Simulation summary

Zr4PdAg (P4/mmm), (101) surface, 12.6 Å film
functional: r²SCAN
calculated bandgap energy: 0.00 eV

trigonal PbMoF₆ (P312)
functional: OFR2
remark: doubtful: the gap is so narrow that the bands may be crossed or inverted
calculated bandgap energy: 0.13 eV

monoclinic NaTh₂(AsO₄)₃ (Cc)
functional: HSE
calculated bandgap energy: 6.03 eV

CsRbZn2P2 (P-3m1)
functional: GW (G0W0 from r²SCAN)
calculated bandgap energy: 1.38 eV

orthorhombic Nb₄Al (Fmmm), +1.5% uniaxial deformation along [001], cell otherwise fixed
functional: r²SCAN
calculated bandgap energy: 0.00 eV

rhombohedral ZnAlNSe (R3m)
functional: HSE
calculated bandgap energy: 0.34 eV

triclinic C₁₀H₁₀N₂S₆ (P-1)
functional: r²SCAN+rVV10
calculated bandgap energy: 0.86 eV

Ca3Be2As2S2 (R-3m)
functional: G0W0 with spin-orbit coupling
calculated bandgap energy: 2.03 eV

In3Sn3Bi (P-1)
functional: HSE
calculated bandgap energy: 0.00 eV

Ni2PtSn6 (P-31m)
functional: r²SCAN
calculated bandgap energy: 0.00 eV

tetragonal MgGeSb₂ (I-42d)
functional: LC-ωPBE
calculated bandgap energy: 5.06 eV

monoclinic Sr₂Co₂As₂N (C2/m)
functional: r²SCAN
calculated bandgap energy: 0.00 eV

PbCd2ZnSe4 (Pm)
functional: BEEF-vdW
calculated bandgap energy: 0.53 eV

hexagonal Mg₂PbN (P6₃/mmc)
functional: HSE
calculated bandgap energy: 0.00 eV

Bi2CdPtO6 (R3)
functional: HSE
calculated bandgap energy: 2.14 eV

tetragonal CeNBr (P4/nmm)
functional: HSE
calculated bandgap energy: 2.52 eV

Ca3Th2PuN6 (C2/m)
functional: HSE
calculated bandgap energy: 1.94 eV

Hg2CdF6 (Cmce)
functional: GW (G0W0 from r²SCAN)
calculated bandgap energy: 4.26 eV

IrRhPt10 (I4/mmm), at 3 GPa
functional: GGA-PBEsol
calculated bandgap energy: 0.00 eV

orthorhombic CoNi₅Pd₁₂ (Cmmm)
functional: r²SCAN
calculated bandgap energy: 0.00 eV

orthorhombic ZnVO₃ (Cmcm)
functional: HSE
calculated bandgap energy: 3.89 eV

trigonal Ag₃Cu₂ (P-3m1)
functional: BLYP
calculated bandgap energy: 0.00 eV

Ba2Mg3F10 (C2/m)
functional: HSE
calculated bandgap energy: 9.48 eV

SrCu2Al5 (Immm)
functional: r²SCAN
calculated bandgap energy: 0.00 eV